We ran r²SCAN+U on Ni₂FeO₄H (Pm) and found that its unit cell volume is 73.68 Å³, its number of formula units Z is 1 and its volume per atom is 9.210 Å³. When Mo₄RuNb (Cmmm) is calculated with r2SCAN, the unit cell volume (Z = 2) is 187.9 Å³. We ran r²SCAN+rVV10 on WSn₂O₅ (P2₁/c) and found that its unit cell volume is 1048 Å³, its number of atoms in the cell is 64 and its volume per atom is 16.37 Å³. We ran r²SCAN+U+rVV10 on V₂TiO₆ (Cm) and found that its unit cell volume (18 atoms) is 194.6 Å³. When Al₂Ca₂O₅ (Fmmm) is calculated with r2SCAN, the unit cell volume is 818.6 Å³, the number of formula units Z is 8 and the volume per atom is 11.37 Å³. We ran SevenNet-0 (machine-learned potential) on SnSi₂ (I4₁/amd) and found that its unit cell volume (Z = 4) is 297.4 Å³. We ran rigid-ion Morse (force field) on TiZrSrBaO₆ (Pmmm) and found that its unit cell volume (10 atoms) is 134.9 Å³. When AlCo₂Cr (I4/mmm) is calculated with r2SCAN, the unit cell volume is 90.92 Å³, the number of atoms in the cell is 8 and the volume per atom is 11.37 Å³. We ran r2SCAN on V₂MgO₆ (P2₁) and found that its unit cell volume (18 atoms) is 201.4 Å³. When NiTiSi₄ (R3̄m) is calculated with SCAN+rVV10, the unit cell volume (hexagonal axes) is 259.9 Å³, the number of atoms in the cell is 18 and the volume per atom is 14.44 Å³. We ran PBEsol on Hf3NbO8 (Amm2) and found that its unit cell volume (24 atoms) is 256.3 Å³. When UTlF₅ (P2₁/c) is calculated with r²SCAN+U, the unit cell volume (Z = 8) is 919.5 Å³. We ran r2SCAN on In₂SrN₂ (R3̄m) and found that its unit cell volume (hexagonal axes, 15 atoms) is 264.0 Å³. We ran r2SCAN on YMg3Al8 (P3m1) and found that its unit cell volume is 225.6 Å³ and its number of formula units Z is 1. We ran MACE-MPA-0 (machine-learned potential) on Bi₃Ag₄Li₈Sb (P4̄3m) and found that its unit cell volume is 310.7 Å³, its number of atoms in the cell is 16 and its volume per atom is 19.42 Å³. We ran PBEsol on Zr2Co2Au (P4/mbm) and found that its unit cell volume (10 atoms) is 156.1 Å³ and its volume per atom is 15.61 Å³. When Ag₂GeS₃ (Cc) is calculated with PBEsol, the unit cell volume (24 atoms) is 516.2 Å³ and the volume per atom is 21.51 Å³. We ran HSE06+D3 on 1T-Gd₂CBr₂ and found that its unit cell volume (5 atoms) is 117.6 Å³ and its volume per atom is 23.51 Å³. We ran r²SCAN+rVV10 on PdTe (Fm3̄m) and found that its unit cell volume (Z = 4) is 170.9 Å³. When CuLaOS (P4/nmm) is calculated with PBE+D3(BJ), the unit cell volume is 132.7 Å³ and the number of atoms in the cell is 8. When OsNa₂Se₄ (P6̄2m) is calculated with SevenNet-l3i5 (machine-learned potential), the unit cell volume is 478.9 Å³ and the number of formula units Z is 3. We ran SevenNet-0 (machine-learned potential) on AlInAsSb (Pm) and found that its unit cell volume is 237.0 Å³, its number of atoms in the cell is 8 and its volume per atom is 29.63 Å³. We ran rigid-ion Morse (force field) on Ti₂MgO₅ (Pmmn) (remark: doubtful: it relaxed to a cell whose proportions differ from the given one's by over 8%) and found that its unit cell volume (Z = 2) is 189.5 Å³. When Al₅W (P6₃22) is calculated with r2SCAN, the unit cell volume is 181.3 Å³ and the number of formula units Z is 2.